Computed values

With DFT (r2SCAN), we obtain for Li2TbSbSe4 (space group P2/m) an electron mass (along b) of 0.20 m_e, an electron mass (along c) of 0.39 m_e and an electron mass (normal to the bc plane) of 1.1 m_e.